First-principles data

KTlTe2 [P-6m2] | r2SCAN+rVV10 | total spin moment per formula unit 0.00 μB
RbMn2AsPo [Cmcm, #63] | r2SCAN | total spin moment per formula unit 0.00 μB
La16Mn2Al11 [P-62m, #189] | PBE (remark: another spin order may be lower) | total spin moment per formula unit 6.50 μB
ZnSc2S4 thiospinel | B3LYP | total spin moment per formula unit 0.00 μB
ScSiTe [P4/nmm, #129] | r2SCAN+D4 | total spin moment per formula unit 0.00 μB
Ni2Cr2O7 [C2/m, #12] | r2SCAN | total spin moment per formula unit 6.01 μB
HfTaC2 [R-3m, #166] | r2SCAN | total spin moment per formula unit 0.00 μB
hexagonal dimanganese phosphide | r2SCAN+rVV10 | total spin moment per formula unit 4.06 μB
Bi2RuFeO6 [R3, #146] | PBEsol (remark: not the ground state) | total spin moment per formula unit 3.93 μB
PbGeTe2 [R3m] | r2SCAN+rVV10 | total spin moment per formula unit 0.00 μB
Cu2MnTe2 [P-3m1, #164] | r2SCAN | total spin moment per formula unit 0.00 μB
skippenite (Bi2TeSe2) [R-3m] | r2SCAN+rVV10 | total spin moment per formula unit 0.00 μB
TlMnF6 [R-3, #148] | PBEsol (remark: another spin order may be lower) | total spin moment per formula unit 3.07 μB
CuSiO3 (copper metasilicate) [R-3, #148] | WC (remark: other calculations of this phase find no net moment) | total spin moment per formula unit 1.0 μB
K2AuGa [R3m, #160] | rev-vdW-DF2 | total spin moment per formula unit 0.00 μB
CoRh2Zn [P4/mmm, #123] | r2SCAN | total spin moment per formula unit 3.85 μB
V6GeSi [Pm-3, #200] | r2SCAN (remark: the magnetic order is undecided) | total spin moment per formula unit 1.4 μB
Sr7PtGa16Te16Se16 [P2, #3] | HSEsol | total spin moment per formula unit 0.00 μB
Ba3AsN [Pm-3m] | r2SCAN | total spin moment per formula unit 0.00 μB
Si5P4H10 [P1, #1] | r2SCAN | total spin moment per formula unit 0.00 μB
RbLuSe2 [P63/mmc, #194] | r2SCAN+rVV10 | total spin moment per formula unit 0.00 μB
Sc4Hf3O12 [P-1, #2] | PBEsol | total spin moment per formula unit 0.00 μB
Tl2Mn2ZrSe4 [C2/m, #12] | r2SCAN | total spin moment per formula unit 0.00 μB
YCr4Cu3O12 [Im-3, #204] | PBEsol (remark: other calculations of this phase find no net moment) | total spin moment per formula unit 6.01 μB